Computed values

- SrNiSi$_2$ (P2$_1$/m, monoclinic): HSE06 volume of the unit cell (Z = 2) 145.1 Å³
- Co4NiPtGa6 (I4/mmm): vdW-DF3-opt2 unit cell volume (24 atoms) 294.6 Å³
- HfSiO$_4$ (P$\bar{3}$m1, trigonal): MACE-MPA-0+D3(BJ) (machine-learned potential) unit cell volume 272.6 Å³, number of atoms in the cell 12
- CaPd3O4 (Pm-3n): r²SCAN volume of the conventional unit cell 191.2 Å³, number of atoms in the cell 16, volume per atom 11.95 Å³
- Sr$_4$PdCu$_3$ (Pmm2, orthorhombic): r²SCAN unit cell volume 225.0 Å³, number of atoms in the cell 8, volume per atom 28.12 Å³
- LaRuF$_7$ (Cmmm, orthorhombic): r2SCAN+rVV10 conventional cell volume (Z = 2) 282.8 Å³
- body-centered cubic SF$_6$: rev-vdW-DF2 (remark: doubtful: two programs disagree under rev-vdW-DF2) unit cell volume 200.5 Å³, number of atoms in the cell 14
- AlAsO$_4$ (I$\bar{4}$, tetragonal): HSE06 cell volume V 202.1 Å³, number of formula units Z 2
- SrTa2As2O9 (R-3m): r²SCAN unit-cell volume (hexagonal axes) 631.7 Å³, number of formula units Z 3
- HgPb$_2$SnS$_4$ (C2/m, monoclinic): r²SCAN cell volume 396.5 Å³, number of atoms in the cell 16
- SiC$_3$O$_8$ (C2, monoclinic): PBEsol unit cell volume (Z = 2) 207.2 Å³
- LaSn$_2$NbO$_6$ (P4/mmm, tetragonal): PBE unit-cell volume 163.9 Å³, number of formula units Z 1, volume per atom 16.39 Å³
- TiSiC$_2$ (R3m, rhombohedral): SevenNet-l3i5 (machine-learned potential) cell volume (hexagonal axes) 143.6 Å³, number of atoms in the cell 12
- Ga5In3N8 (P3m1): PBEsol unit cell volume 205.9 Å³, number of atoms in the cell 16, volume per atom 12.87 Å³
- CuInSnSe4 (I-4): r2SCAN+rVV10 volume of the conventional unit cell 368.6 Å³, number of atoms in the cell 14, volume per atom 26.33 Å³
- Ir$_3$Si (I4/mcm, tetragonal): PBEsol unit cell volume (Z = 4) 217.4 Å³
- AgCN (R3m): r2SCAN+rVV10 unit-cell volume (hexagonal axes) 150.2 Å³, number of atoms in the cell 9
- CdTe: PET-OMat-S (machine-learned potential) volume of the conventional unit cell 291.1 Å³, number of formula units Z 4
- SrMgCdCl$_6$ (P$\bar{3}$1c, trigonal): r2SCAN+rVV10 cell volume V (Z = 2) 466.9 Å³
- HgP$_2$ (P6$_3$/mmc, hexagonal): r2SCAN+D3(BJ) unit cell volume 134.8 Å³, number of formula units Z 2
- Co$_4$Ga (I4/m, tetragonal): LDA cell volume (10 atoms) 104.4 Å³, volume per atom 10.44 Å³
- GaAlP$_2$ (R3m, rhombohedral): r²SCAN unit cell volume (hexagonal axes) 244.5 Å³, number of formula units Z 3
- Ba$_7$Pt$_5$ (C2/m, monoclinic): r²SCAN cell volume V (Z = 2) 851.5 Å³
- K2WTlF6 (Fm-3m): rev-vdW-DF2 cell volume V (40 atoms) 818.5 Å³
- Ca$_2$OsH$_6$ (Fm$\bar{3}$m, cubic): PBEsol volume of the unit cell 365.1 Å³, number of atoms in the cell 36, volume per atom 10.14 Å³
- La$_2$RuZn$_4$ (P4/nmm, tetragonal): r²SCAN cell volume V (14 atoms) 278.7 Å³
- MnNi (P-6m2): PET-OMAD-S (machine-learned potential) (remark: not the ground state) unit-cell volume 20.46 Å³, number of atoms in the cell 2
- Al$_3$Ga$_3$NP$_3$As$_2$ (Pm, monoclinic): PET-MAD-S 1.6 (machine-learned potential) cell volume (Z = 1) 231.6 Å³
- Hf$_3$Ir$_5$B$_2$ (P4/mbm, tetragonal): PBE unit cell volume (20 atoms) 292.6 Å³
- rutile SnO2 (P42/mnm): MS2 volume of the unit cell 72.75 Å³, number of formula units Z 2, volume per atom 12.12 Å³
- Sc$_3$Co$_4$Al (I4/mmm, tetragonal): r²SCAN unit cell volume 230.4 Å³, number of formula units Z 2
- Sr$_3$Ge$_2$As$_4$ (P2$_1$/c, monoclinic): PBEsol unit cell volume (36 atoms) 967.2 Å³